First-principles data

DFT-r2SCAN gives Rh5Ir (Amm2) a reflectance at 450 nm of 73 %, a reflectance at 550 nm of 76 %, a reflectance at 633 nm of 76 % and a reflectance at 650 nm of 76 %.
MACE-MPA-0+D3(BJ) (machine-learned potential) gives InAl4Sb5 (Imm2) a compression modulus of 57 GPa.
DFT-r2SCAN predicts that Eu(BF4)Cl (Pmn21) has an average electron effective mass of 1.50 m_e.
DFT-r2SCAN gives the La-Ru-Ga compound LaRuGa2 (P21/m, No. 11) a first-neighbor distance r(Ga–Ga) of 2.63 Å, a first-neighbor distance r(Ru–Ga) of 2.63 Å and a first-neighbor distance r(La–Ru) of 2.76 Å.
DFT-r2SCAN predicts that the Ca-Ru compound CaRu2 (Cmcm, No. 63) has an average Bader charge of Ca of 1.30 e and an average Bader charge of Ru of -0.65 e.
r2SCAN + spin-orbit coupling predicts that holes in Ag5AuF6 (C2/m) (remark: The undoped crystal's own electrons and holes change the coefficient by 10 μV/K or more up to 10¹⁸ per cm³ at 600 K and up to 10²⁰ at 900 K, and the second set's often at heavier doping and lower temperature too. Those values, of which some even have their sign reversed, hang on the gap, and on giving electrons and holes the same relaxation time. r2SCAN usually makes a gap too narrow. HSE06 gives these bands a gap of 1.76 eV) has an absolute Seebeck coefficient S(T = 300 K) at doping level N = 1e+18 cm⁻³ of 662 uV/K, an absolute Seebeck coefficient S(T = 300 K) at doping level N = 1e+19 cm⁻³ of 464 uV/K, an absolute Seebeck coefficient S(T = 300 K) at doping level N = 1e+20 cm⁻³ of 274 uV/K and an absolute Seebeck coefficient S(T = 300 K) at doping level N = 1e+21 cm⁻³ of 121 uV/K.
r2SCAN shifted to the HSE06 gap predicts that aluminum vanadium sulfide (Al2VS4) (C2/m, No. 12) has a direct optical absorption onset E_onset at 1 μm⁻¹ of 3.21 eV, a theoretical onset–gap separation (E_onset − E_gap) of 0.52 eV, a direct optical absorption onset E_onset at 10 μm⁻¹ of 3.59 eV, an optical absorption coefficient for vertical transitions at a wavelength of 589 nm of 0.00 per μm and an ideal PCE at 0.5 μm absorber thickness (direct transitions only) of 2.5 %.
r2SCAN+rVV10 with HSE06 band edges gives F-43m AlAs(110) on Cmc21 BaMgF4(010) a valence-band edge of the film above that of the substrate of 6.12 eV and a conduction-band edge of the film above that of the substrate of -1.36 eV.
DFT-r2SCAN gives LaPS (Pnma) an elastic modulus c44 of 36.8 GPa, an elastic modulus c55 of 34.7 GPa and an elastic modulus c66 of 40.1 GPa.
HISS gives yttrium manganese gallium boride (Y2Mn2Ga2B) (C2/m, No. 12) ((100)-plane biaxial strain: -0.5%) (remark: doubtful: it relaxed to a cell whose proportions differ from the given one's by over 8%) a cell volume per atom of 16.7 Å^3/atom.
DFT-r2SCAN gives L12 HfPt3 (Pm-3m) a dip position in the reflection spectrum of 520 nm and a dip reflectivity R_dip of 51 %.
DFT-r2SCAN gives AsP4Sn5 (Immm, No. 71) a main component V_zz of the EFG tensor at As of -2.06 ×10²¹ V/m², an electric field gradient asymmetry η at the arsenic nucleus of 0.65, a magnitude of e²qQ/h at the As site of 15.5 MHz and a frequency of the uppermost As NQR line of 8.27 MHz.